G0W0 from r²SCAN run on Al2Ge4O9 (R3), start: r²SCAN, carriers: holes finished: hole mass by G0W0, in the lightest direction = 0.29 mₑ, hole mass by G0W0, in the heaviest direction = 1.36 mₑ, assured density-of-states mass of the holes by G0W0 = 0.77 mₑ, complexity factor of the holes by G0W0 = 1.4, assured complexity factor of the holes by G0W0 = 1.4
G0W0 from r²SCAN run on yttrium zirconate pyrochlore, start: r²SCAN, carriers: holes finished: hole mass by G0W0, in the lightest direction = 1.77 mₑ, hole mass by G0W0, in the heaviest direction = 1.77 mₑ, assured density-of-states mass of the holes by G0W0 = 3.68 mₑ, complexity factor of the holes by G0W0 = 7.6, assured complexity factor of the holes by G0W0 = 2.4